Computed values

At the DFT (r2SCAN) level, cubic GaRhRuTi (#216) shows a root-mean-square displacement of Ti along one axis at 0 K of 0.039 Å, a root-mean-square displacement of Ru along one axis at 0 K of 0.031 Å, a root-mean-square displacement of Rh along one axis at 0 K of 0.032 Å and a root-mean-square displacement of Ga along one axis at 0 K of 0.037 Å. At the r2SCAN+rVV10 level, orthorhombic MnSmCsSe3 (#63) shows a root-mean-square displacement of Cs along one axis at 0 K of 0.050 Å, a root-mean-square displacement of Sm along one axis at 0 K of 0.038 Å, a root-mean-square displacement of Mn along one axis at 0 K of 0.049 Å and a root-mean-square displacement of Se along one axis at 0 K of 0.045 Å. At the DFT (r2SCAN) level, monoclinic AgYCaSe3 (#11) shows a root-mean-square displacement of Ag along one axis at 0 K of 0.048 Å, a root-mean-square displacement of Ca along one axis at 0 K of 0.059 Å, a root-mean-square displacement of Y along one axis at 0 K of 0.041 Å and a root-mean-square displacement of Se along one axis at 0 K of 0.044 Å. At the r2SCAN+rVV10 level, tetragonal ThNBr (#129) shows a root-mean-square displacement of Th along one axis at 0 K of 0.028 Å, a root-mean-square displacement of N along one axis at 0 K of 0.053 Å and a root-mean-square displacement of Br along one axis at 0 K of 0.046 Å. According to r2SCAN+U, Ca2CrSbO6 (P21/m) has a root-mean-square displacement of Ca along one axis at 0 K of 0.047 Å, a root-mean-square displacement of Cr along one axis at 0 K of 0.036 Å, a root-mean-square displacement of Sb along one axis at 0 K of 0.027 Å and a root-mean-square displacement of O along one axis at 0 K of 0.055 Å. According to r2SCAN+rVV10, orthorhombic NbAgCs2S4 (#70) has a root-mean-square displacement of Cs along one axis at 0 K of 0.053 Å, a root-mean-square displacement of Ag along one axis at 0 K of 0.053 Å, a root-mean-square displacement of Nb along one axis at 0 K of 0.041 Å and a root-mean-square displacement of S along one axis at 0 K of 0.061 Å. At the DFT (r2SCAN) level, monoclinic SnSi2S6 (#15) shows a root-mean-square displacement of Sn along one axis at 0 K of 0.041 Å, a root-mean-square displacement of Si along one axis at 0 K of 0.050 Å and a root-mean-square displacement of S along one axis at 0 K of 0.059 Å. At the r2SCAN+U level, cubic Pt2Fe2O7 (#227) shows a root-mean-square displacement of Fe along one axis at 0 K of 0.044 Å, a root-mean-square displacement of Pt along one axis at 0 K of 0.023 Å and a root-mean-square displacement of O along one axis at 0 K of 0.051 Å. At the r2SCAN+rVV10 level, CuInTeS (I212121) shows a root-mean-square displacement of Cu along one axis at 0 K of 0.055 Å, a root-mean-square displacement of In along one axis at 0 K of 0.042 Å, a root-mean-square displacement of Te along one axis at 0 K of 0.040 Å and a root-mean-square displacement of S along one axis at 0 K of 0.052 Å. At the r2SCAN+rVV10 level, orthorhombic AlYC (#63) shows a root-mean-square displacement of Y along one axis at 0 K of 0.035 Å, a root-mean-square displacement of Al along one axis at 0 K of 0.049 Å and a root-mean-square displacement of C along one axis at 0 K of 0.056 Å. According to DFT (r2SCAN), D019 Fe3Ge (P63/mmc) has a root-mean-square displacement of Fe along one axis at 0 K of 0.043 Å and a root-mean-square displacement of Ge along one axis at 0 K of 0.039 Å. At the DFT (r2SCAN) level, tetragonal CuBa2O2F2 (#139) shows a root-mean-square displacement of Ba along one axis at 0 K of 0.035 Å, a root-mean-square displacement of Cu along one axis at 0 K of 0.039 Å, a root-mean-square displacement of O along one axis at 0 K of 0.060 Å and a root-mean-square displacement of F along one axis at 0 K of 0.074 Å. According to DFT (r2SCAN), monoclinic Fe2Y2Si2C (#12) has a root-mean-square displacement of Y along one axis at 0 K of 0.036 Å, a root-mean-square displacement of Fe along one axis at 0 K of 0.038 Å, a root-mean-square displacement of Si along one axis at 0 K of 0.048 Å and a root-mean-square displacement of C along one axis at 0 K of 0.056 Å. According to r2SCAN+rVV10, cubic BiAuCa2 (#225) has a root-mean-square displacement of Ca along one axis at 0 K of 0.056 Å, a root-mean-square displacement of Au along one axis at 0 K of 0.053 Å and a root-mean-square displacement of Bi along one axis at 0 K of 0.037 Å. According to DFT (r2SCAN), rhombohedral ordered Ga0.25Al1.75O3 (#148) has a root-mean-square displacement of Ga along one axis at 0 K of 0.034 Å, a root-mean-square displacement of Al along one axis at 0 K of 0.041 Å and a root-mean-square displacement of O along one axis at 0 K of 0.047 Å. According to r2SCAN+rVV10, MgZnTe2 (Pmn21) has a root-mean-square displacement of Mg along one axis at 0 K of 0.063 Å, a root-mean-square displacement of Zn along one axis at 0 K of 0.052 Å and a root-mean-square displacement of Te along one axis at 0 K of 0.043 Å. According to DFT (r2SCAN), cubic TiPtBa2O6 (#225) has a root-mean-square displacement of Ba along one axis at 0 K of 0.033 Å, a root-mean-square displacement of Pt along one axis at 0 K of 0.024 Å, a root-mean-square displacement of Ti along one axis at 0 K of 0.039 Å and a root-mean-square displacement of O along one axis at 0 K of 0.056 Å. At the DFT (r2SCAN) level, Ca2PN3 (Cmce) shows a root-mean-square displacement of Ca along one axis at 0 K of 0.046 Å, a root-mean-square displacement of P along one axis at 0 K of 0.038 Å and a root-mean-square displacement of N along one axis at 0 K of 0.055 Å. At the r2SCAN+U level, orthoferrite FeTbO3 shows a root-mean-square displacement of Tb along one axis at 0 K of 0.031 Å, a root-mean-square displacement of Fe along one axis at 0 K of 0.037 Å and a root-mean-square displacement of O along one axis at 0 K of 0.054 Å. According to DFT (r2SCAN), monoclinic ErSeO3F (#14) has a root-mean-square displacement of Er along one axis at 0 K of 0.031 Å, a root-mean-square displacement of Se along one axis at 0 K of 0.036 Å, a root-mean-square displacement of O along one axis at 0 K of 0.060 Å and a root-mean-square displacement of F along one axis at 0 K of 0.061 Å. At the r2SCAN+U level, Eu2MnSi2O7 (P-421m) shows a root-mean-square displacement of Eu along one axis at 0 K of 0.038 Å, a root-mean-square displacement of Mn along one axis at 0 K of 0.045 Å, a root-mean-square displacement of Si along one axis at 0 K of 0.043 Å and a root-mean-square displacement of O along one axis at 0 K of 0.062 Å.